Computed values

AgAu₂ [Immm, No. 71] by LDA => unit cell volume (6 atoms) 99.51 Å³
Au₂Be₃ [Cmcm, No. 63] by r2SCAN => unit cell volume 240.0 Å³, number of atoms in the cell 20
LiBiTe₂ [Fd3̄m, No. 227] by r2SCAN+rVV10 => unit cell volume (Z = 16) 1874 Å³
TaZrW2C3 [R3m] by r2SCAN => unit cell volume (hexagonal axes, Z = 3) 258.2 Å³, volume per atom 12.29 Å³
CsGaS₂-mC64 by r2SCAN => unit cell volume 1830 Å³, number of atoms in the cell 64
Ga₆NP₅ [Pmm2, No. 25] by PET-OMat-S (machine-learned potential) => unit cell volume (12 atoms) 229.7 Å³, volume per atom 19.14 Å³
Au₄Pb [I4/m, No. 87] by PBEsol => unit cell volume 194.1 Å³, number of formula units Z 2
RbAgTe [Pmma] by r2SCAN => unit cell volume 226.3 Å³, number of formula units Z 2
hexagonal Y(OH)₃ [P6₃/m, No. 176] by r2SCAN => unit cell volume 120.7 Å³, number of formula units Z 2, volume per atom 8.620 Å³
SnF2 [Fm-3m] by PBE => unit cell volume 204.6 Å³, number of formula units Z 4
NiCr [Pmma, No. 51] by PBEsol => unit cell volume (4 atoms) 42.61 Å³, volume per atom 10.65 Å³
InBiS₂ [R3̄m, No. 166] by MACE-MPA-0 (machine-learned potential) => unit cell volume (hexagonal axes) 312.5 Å³, number of formula units Z 3, volume per atom 26.04 Å³
CaNi₂AlAs [I4̄m2, No. 119] by BEEF-vdW => unit cell volume (10 atoms) 170.1 Å³
GeO₂ [C222₁, No. 20] by PET-MAD-S 1.6+D3(BJ) (machine-learned potential) => unit cell volume 377.7 Å³, number of formula units Z 8, volume per atom 15.74 Å³
MgZnSc₄Se₈ [F4̄3m, No. 216] by PET-OMat-S (machine-learned potential) => unit cell volume (56 atoms) 1391 Å³
Cu2CoSiS4 [I-42m] by PBEsol => unit cell volume 270.2 Å³, number of atoms in the cell 16